{"compound": "La6SbBi5", "space_group": "C2/m, monoclinic", "system": "uniaxial strain ∥ [100]: +1.5%, transverse dimensions constant", "method": "vdW-DF", "mean density of states in a window of roughly ±0.4 eV centred on EF [states/eV per atom]": 0.191}
{"compound": "Al4Hf8CN3", "space_group": "P-3m1, trigonal", "method": "DFT-PBEsol", "mean density of states in a window of roughly ±0.4 eV centred on EF [states/eV per atom]": 0.336}
{"compound": "CoScB2", "space_group": "Amm2, orthorhombic", "method": "rVV10", "mean density of states in a window of roughly ±0.4 eV centred on EF [states/eV per atom]": 0.671}
{"compound": "Pt7Zr4Ge6", "space_group": "Im-3m, cubic", "method": "AM05", "mean density of states in a window of roughly ±0.4 eV centred on EF [states/eV per atom]": 0.734}
{"compound": "Np3Se4", "space_group": "I-43d, cubic", "system": "+1.2% strain applied along the [001] axis", "method": "DFT (LDA)", "mean density of states in a window of roughly ±0.4 eV centred on EF [states/eV per atom]": 2.716, "spin polarisation in the vicinity of the Fermi level [%]": 92.73, "highest spin moment of any atom [μB]": 3.763}
{"compound": "Mo3Ta3CN3", "space_group": "P4mm, tetragonal", "system": "W_Mo (next to 2 N), on 1 of 12 sublattice sites", "method": "TM", "mean density of states in a window of roughly ±0.4 eV centred on EF [states/eV per atom]": 0.399}
{"compound": "Ta2NbW3C4", "space_group": "Pm", "method": "DFT-PBEsol", "mean density of states in a window of roughly ±0.4 eV centred on EF [states/eV per atom]": 0.436, "shear modulus (VRH average) [GPa]": 151.0, "E_Hill [GPa]": 391.6, "max. Γ phonon freq. (computed cell) [cm-1]": 684.7, "mixing energy relative to TaNb2C2 and TaW2C2 in the R-3m structure [meV atom⁻¹]": -1.839, "polycrystalline Poisson's ratio ν (Hill average)": 0.297}
{"compound": "1T-platinum diselenide", "system": "vanadium substituting for Pt, on 1 of 9 sublattice sites", "method": "r²SCAN+D3(BJ)", "mean density of states in a window of roughly ±0.4 eV centred on EF [states/eV per atom]": 0.230, "spin polarisation in the vicinity of the Fermi level [%]": 33.17, "net spin magnetisation per cell [μB]": 1.909, "highest spin moment of any atom [μB]": 1.800}
{"compound": "ordered PdGa0.25Al0.75", "space_group": "R3, rhombohedral", "system": "Pd_Ga^{0}, periodic cell with 32 atoms", "method": "DFT-HSE06", "mean density of states in a window of roughly ±0.4 eV centred on EF [states/eV per atom]": 0.308}
{"compound": "TcSi", "space_group": "P213, cubic", "method": "r²SCAN+rVV10", "mean density of states in a window of roughly ±0.4 eV centred on EF [states/eV per atom]": 0.659}
{"compound": "LuHfMnNi2", "space_group": "Pmmn", "system": "2 + 2 superlattice", "method": "DFT-r2SCAN", "mean density of states in a window of roughly ±0.4 eV centred on EF [states/eV per atom]": 0.732, "spin polarisation in the vicinity of the Fermi level [%]": -15.22, "highest spin moment of any atom [μB]": 3.766}
{"compound": "TiSn3Se8", "space_group": "P2/m", "system": "+3.6% uniaxial strain along [100]", "method": "DFT (LDA)", "mean density of states in a window of roughly ±0.4 eV centred on EF [states/eV per atom]": 0.308}
{"compound": "ordered Ta1.5Nb0.5WZn", "space_group": "I4mm, tetragonal", "method": "optB88-vdW", "mean density of states in a window of roughly ±0.4 eV centred on EF [states/eV per atom]": 0.515}
{"compound": "PtMn3Nb2", "space_group": "P63/mmc, hexagonal", "method": "r²SCAN-L", "mean density of states in a window of roughly ±0.4 eV centred on EF [states/eV per atom]": 1.009}
{"compound": "Sb4S3", "space_group": "R-3m, rhombohedral", "method": "r²SCAN-L", "mean density of states in a window of roughly ±0.4 eV centred on EF [states/eV per atom]": 0.101}
{"compound": "Al2ZnMg2", "space_group": "P2/m, monoclinic", "method": "MS0", "remark": "doubtful: it relaxed to a cell whose proportions differ from the given one's by over 8%", "mean density of states in a window of roughly ±0.4 eV centred on EF [states/eV per atom]": 0.369}
{"compound": "SrLaCu2As2", "space_group": "P-3m1", "system": "Ba substituting for Sr, 1 in 4", "method": "BLYP", "mean density of states in a window of roughly ±0.4 eV centred on EF [states/eV per atom]": 0.365}
{"compound": "RhNi3Si8", "space_group": "Pm-3m, cubic", "method": "DFT-PBEsol", "mean density of states in a window of roughly ±0.4 eV centred on EF [states/eV per atom]": 0.197, "shear modulus (VRH average) [GPa]": 63.89, "E_Hill [GPa]": 170.3, "max. Γ phonon freq. (computed cell) [cm-1]": 442.5, "polycrystalline Poisson's ratio ν (Hill average)": 0.333, "polycrystalline longitudinal sound velocity [km s⁻¹]": 7.008}
{"compound": "Ni5Ga6", "space_group": "C2/m", "method": "DFT-r2SCAN", "mean density of states in a window of roughly ±0.4 eV centred on EF [states/eV per atom]": 0.401}
{"compound": "PtPbAsO6", "space_group": "P312", "method": "DFT (LDA)", "mean density of states in a window of roughly ±0.4 eV centred on EF [states/eV per atom]": 0.394}
{"compound": "Ba3Cr2O8 (barium chromate(V))", "space_group": "R-3m, rhombohedral", "method": "MS-PBEl", "remark": "doubtful: the cell's symmetry or starting geometry may have kept it from a lower structure", "mean density of states in a window of roughly ±0.4 eV centred on EF [states/eV per atom]": 0.397, "spin polarisation in the vicinity of the Fermi level [%]": 100, "highest spin moment of any atom [μB]": 0.942}
{"compound": "Ir5Lu2B4", "space_group": "Fmmm, orthorhombic", "method": "SOGGA11", "mean density of states in a window of roughly ±0.4 eV centred on EF [states/eV per atom]": 0.267}
{"compound": "Ni2Nb", "space_group": "C2/m, monoclinic", "method": "optB88-vdW", "mean density of states in a window of roughly ±0.4 eV centred on EF [states/eV per atom]": 0.737}
{"compound": "La2AuZnAg2", "space_group": "Cm", "method": "HSE03", "mean density of states in a window of roughly ±0.4 eV centred on EF [states/eV per atom]": 0.636}
{"compound": "InPd3", "space_group": "Pm-3m, cubic", "system": "Nb_In, on 1 of 8 sublattice sites", "method": "DFT-r2SCAN", "mean density of states in a window of roughly ±0.4 eV centred on EF [states/eV per atom]": 0.588}
{"compound": "Sc3GeN2", "space_group": "P63/mmc", "method": "DFT-PBEsol", "mean density of states in a window of roughly ±0.4 eV centred on EF [states/eV per atom]": 0.206}
{"compound": "Cu6NbO8", "space_group": "Fm-3m", "system": "neutral O vacancy, 30-atom cell", "method": "r²SCAN+D3(BJ)", "mean density of states in a window of roughly ±0.4 eV centred on EF [states/eV per atom]": 0.402}
{"compound": "Ta3HfC4", "space_group": "Cmmm, orthorhombic", "system": "V_C^{0} (next to 1 Hf and 5 Ta), periodic cell with 32 atoms", "method": "DFT-PBEsol", "mean density of states in a window of roughly ±0.4 eV centred on EF [states/eV per atom]": 0.279}
{"compound": "SrPtAl2", "space_group": "P21/m", "system": "on the lattice of SrFeAl2", "method": "DFT-r2SCAN", "mean density of states in a window of roughly ±0.4 eV centred on EF [states/eV per atom]": 0.443, "shear modulus (VRH average) [GPa]": 37.26, "E_Hill [GPa]": 93.95, "polycrystalline Poisson's ratio ν (Hill average)": 0.261, "polycrystalline longitudinal sound velocity [km s⁻¹]": 4.286, "shear sound speed (polycrystalline) [km s⁻¹]": 2.439}
{"compound": "Al2Cu4NiTi", "space_group": "Pmmm, orthorhombic", "method": "DFT (LDA)", "mean density of states in a window of roughly ±0.4 eV centred on EF [states/eV per atom]": 0.587}
{"compound": "RuTiBa2O6", "space_group": "I4/mmm, tetragonal", "system": "Sr_Ba, on 1 of 6 sublattice sites", "method": "DFT-PBEsol", "mean density of states in a window of roughly ±0.4 eV centred on EF [states/eV per atom]": 0.306, "spin polarisation in the vicinity of the Fermi level [%]": -38.18, "net spin magnetisation per cell [μB]": 5.977, "highest spin moment of any atom [μB]": 1.135}
{"compound": "Zn2IrY8", "space_group": "P-1, triclinic", "method": "BEEF-vdW", "mean density of states in a window of roughly ±0.4 eV centred on EF [states/eV per atom]": 0.917}